r²SCAN+rVV10 predicts that IrBi2 (space group #12) has a single-crystal elastic constant C44 of 33.0 GPa, a single-crystal elastic constant C55 of 8.4 GPa, a single-crystal elastic constant C66 of 22.6 GPa, a single-crystal elastic constant C15 of -0.4 GPa, a single-crystal elastic constant C25 of -11.9 GPa and a single-crystal elastic constant C35 of -9.7 GPa.

r2SCAN meta-GGA gives La3SnSi (space group Cmmm) a single-crystal elastic constant C44 of 37.4 GPa, a single-crystal elastic constant C55 of 35.5 GPa and a single-crystal elastic constant C66 of 26.6 GPa.

r²SCAN+rVV10 gives La3CI5 (space group #2) a single-crystal elastic constant C11 of 35.7 GPa, a single-crystal elastic constant C12 of 10.8 GPa, a single-crystal elastic constant C13 of 9.8 GPa, a single-crystal elastic constant C22 of 45.0 GPa, a single-crystal elastic constant C23 of 11.4 GPa and a single-crystal elastic constant C33 of 39.9 GPa.

r2SCAN meta-GGA gives CaLa2B10O19 (space group #5) a single-crystal elastic constant C46 of 3.3 GPa.

r2SCAN meta-GGA predicts that Pd5Pt5Zn2 (space group #12) has a single-crystal elastic constant C11 of 262 GPa, a single-crystal elastic constant C12 of 183 GPa, a single-crystal elastic constant C13 of 193 GPa, a single-crystal elastic constant C22 of 259 GPa, a single-crystal elastic constant C23 of 182 GPa and a single-crystal elastic constant C33 of 258 GPa.

r2SCAN meta-GGA predicts that ErMoO4Br (space group #2) has a single-crystal elastic constant C24 of 3.3 GPa, a single-crystal elastic constant C25 of -2.5 GPa, a single-crystal elastic constant C26 of 3.0 GPa, a single-crystal elastic constant C34 of 3.8 GPa, a single-crystal elastic constant C35 of 3.5 GPa and a single-crystal elastic constant C36 of 1.2 GPa.

r²SCAN+rVV10 and r²SCAN predicts that Zn3Te2Se (space group #9) has a single-crystal elastic constant C46 of -9.2 GPa.

r2SCAN meta-GGA predicts that Ta4Pd (space group #69) has a single-crystal elastic constant C44 of 27.9 GPa, a single-crystal elastic constant C55 of 103 GPa and a single-crystal elastic constant C66 of 71.7 GPa.